r²SCAN predicts that Zn2RhHf (space group Pmmn) has an unscreened plasma frequency of 4.21 eV, a v_F,rms of 5.52 ×10⁵ m/s, a ρλ of 16.1 ×10⁻¹⁶ Ω m², a lowest free-carrier plasma energy of 3.71 eV, a maximum plasma energy ħω_p of 4.50 eV and a ρλ along the most favorable axis of 15.7 ×10⁻¹⁶ Ω m².